Computed values

We ran PBEsol on Ca₂SnS₄ (Pbam, #55) and found that its unit-cell volume (Z = 2) is 310.8 Å³.
When Na₃TaTe₄ (P4̄3m, #215) is calculated with r2SCAN+rVV10, the unit-cell volume (8 atoms) is 416.4 Å³.
When LiMnTiI₆ (P312, #149) is calculated with r2SCAN+U+rVV10, the unit-cell volume (9 atoms) is 288.8 Å³.
We ran mBEEF on Mo4AlGeC2 (P-6m2) and found that its unit-cell volume is 104.3 Å³ and its number of atoms in the cell is 8.
We ran PBEsol on Ba2RuAlO6 (Fm-3m) (remark: not the ground state) and found that its unit-cell volume (Z = 4) is 483.7 Å³.
We ran r2SCAN on Fe3Zn3Ge4 (Im-3m) and found that its unit-cell volume (40 atoms) is 621.6 Å³.
We ran r2SCAN+rVV10 on ScMg₂Sn (P4/mmm, #123) and found that its unit-cell volume is 85.96 Å³ and its number of atoms in the cell is 4.
We ran LDA on L12 Ni₃Au and found that its unit-cell volume is 46.92 Å³, its number of atoms in the cell is 4 and its volume per atom is 11.73 Å³.
We ran MEAM (force field) on FeCo₃ (P4/mmm, #123) and found that its unit-cell volume is 45.23 Å³ and its number of formula units Z is 1.
When W₆HgSiSe₆ (P6̄, #174) is calculated with GFN1-xTB (tight binding), the unit-cell volume is 278.3 Å³ and the number of formula units Z is 1.
When Sr₄Bi₂PN (Amm2, #38) is calculated with PBE, the unit-cell volume is 501.2 Å³ and the number of formula units Z is 2.
We ran r2SCAN on CaIn3 (Pm-3m) and found that its unit-cell volume (4 atoms) is 103.2 Å³.
When ordered Hf₀.₅Ti₀.₅NbN₂ (P2/m, #10) is calculated with PBEsol, the unit-cell volume is 83.45 Å³, the number of atoms in the cell is 8 and the volume per atom is 10.43 Å³.
When Tl₃AsSe₂S (Cm, #8) is calculated with PBEsol, the unit-cell volume is 379.4 Å³ and the number of atoms in the cell is 14.
We ran N12 on Sr2ZrS2Te2 (I4/mmm) and found that its unit-cell volume (14 atoms) is 400.1 Å³.
We ran PET-OMat-S (machine-learned potential) on RbGeP (R3m, #160) and found that its unit-cell volume (hexagonal axes, Z = 3) is 250.9 Å³.
When NbSiC (P4/nmm, #129) is calculated with rSCAN, the unit-cell volume (6 atoms) is 72.19 Å³.
When SrAgCu₂ (R3̄m, #166) is calculated with PBEsol, the unit-cell volume (hexagonal axes) is 252.7 Å³ and the number of atoms in the cell is 12.
When ordered Ba₀.₅Sr₀.₅TiO₃ (Amm2, #38) is calculated with PBEsol, the unit-cell volume is 246.4 Å³, the number of atoms in the cell is 20 and the volume per atom is 12.32 Å³.
When Ti5ReMo2 (Pmm2) is calculated with SG4, the unit-cell volume (8 atoms) is 125.8 Å³.
When body-centered cubic Nb is calculated with RPBE, the unit-cell volume (2 atoms) is 36.65 Å³.
We ran PBEsol on Be4Zn4S5Se3 (P3m1) and found that its unit-cell volume (16 atoms) is 283.7 Å³ and its volume per atom is 17.73 Å³.
We ran optB88-vdW on Ru3Ir2Ag (P3m1) and found that its unit-cell volume (Z = 1) is 88.35 Å³.
When Pt₅RuZn₄ (P4/mmm, #123) is calculated with BEEF-vdW, the unit-cell volume is 151.4 Å³ and the number of atoms in the cell is 10.